{"compound": "AlNbRu₂", "space_group": "P4/mmm", "method": "MACE-MPA-0 (machine-learned potential)", "lowest q = 0 optical phonon frequency ν_opt (minus sign if imaginary) [cm-1]": 151.8}
{"compound": "AuGaO₂", "space_group": "R3̄m", "method": "GGA-PBEsol", "lowest q = 0 optical phonon frequency ν_opt (minus sign if imaginary) [cm-1]": 97.32}
{"compound": "theta-TaN", "system": "under uniaxial strain of +2.25% in the [11̄00] direction", "method": "GGA-PBEsol", "lowest q = 0 optical phonon frequency ν_opt (minus sign if imaginary) [cm-1]": 508.6}
{"compound": "hcp Pb", "space_group": "P63/mmc", "method": "GGA-PBEsol", "lowest q = 0 optical phonon frequency ν_opt (minus sign if imaginary) [cm-1]": 22.64}